First-principles data

Crystal	Symmetry	Method	Remark	Result
F₅Rb₂V	Immm	CHGNet 0.3.0 (machine-learned potential)	-	unit cell volume (Z = 2) 308.8 Å³
Co₄NbRh	F-43m	r2SCAN+rVV10	-	unit cell volume 294.4 Å³; number of atoms in the cell 24; volume per atom 12.27 Å³
B2 RuTi	Pm-3m	PBE	-	unit cell volume 29.21 Å³; number of formula units Z 1
Sr3Ca3PbS8	R-3m	PBEsol	-	unit cell volume (hexagonal axes, Z = 3) 1161 Å³
Ba3Te2O9	P63/mmc	r2SCAN	-	unit cell volume 429.8 Å³; number of atoms in the cell 28; volume per atom 15.35 Å³
AgLiS₆Ta₂	Cmmm	PET-MAD-S 1.6 (machine-learned potential)	-	unit cell volume (Z = 2) 405.3 Å³
BiFeO₆SbSc	R3	SevenNet-0 (machine-learned potential)	-	unit cell volume (hexagonal axes, Z = 3) 412.2 Å³
I₆KLaTl₂	R3	WC	-	unit cell volume (hexagonal axes, 30 atoms) 1387 Å³
HP2-S₂Si	-	PBEsol	-	unit cell volume 791.9 Å³; number of atoms in the cell 36
O₆RuSrTe	P312	r2SCAN0	-	unit cell volume 124.9 Å³; number of formula units Z 1
Br₅C₂Cl₆SeTa	Cmc2₁	r2SCAN+D3(BJ)	-	unit cell volume 1788 Å³; number of atoms in the cell 60
TaWCo6	P-6m2	PBEsol	-	unit cell volume (Z = 1) 90.61 Å³
Au12Pb3Sb	Fmm2	SevenNet-l3i5 (machine-learned potential)	-	unit cell volume 1402 Å³; number of atoms in the cell 64; volume per atom 21.91 Å³
sulvanite-type Cu₃Te₄V	-	r2SCAN	-	unit cell volume 205.9 Å³; number of formula units Z 1; volume per atom 25.74 Å³
Cl₄Cu₂Hg	I-42m	r2SCAN	-	unit cell volume (Z = 2) 335.3 Å³
KMoO₆Os	P-31c	PBEsol	doubtful	unit cell volume (Z = 2) 278.3 Å³; volume per atom 15.46 Å³
CaS₄W	I4₁/a	r2SCAN	-	unit cell volume 585.8 Å³; number of atoms in the cell 24
CuAu-ordered AlCuSe₂	-	rev-vdW-DF2	-	unit cell volume 86.10 Å³; number of atoms in the cell 4
Ga₄NP₂Sb	P3m1	MACE-MPA-0 (machine-learned potential)	-	unit cell volume 163.0 Å³; number of atoms in the cell 8
AlK₂Te₄Tl	I-42m	HSE06	-	unit cell volume 553.1 Å³; number of formula units Z 2; volume per atom 34.57 Å³
AuBrS	P-1	LDA	doubtful: it relaxed to a cell whose proportions differ from the given one's by over 8%	unit cell volume 133.9 Å³; number of atoms in the cell 6
AlAsO₄	F-43m	PBEsol	-	unit cell volume 482.1 Å³; number of atoms in the cell 24
CaGaN	P4/mmm	PET-MAD-S 1.6 (machine-learned potential)	-	unit cell volume 48.53 Å³; number of formula units Z 1
NaInSe2	R-3m	revPBE	-	unit cell volume (hexagonal axes, 12 atoms) 309.2 Å³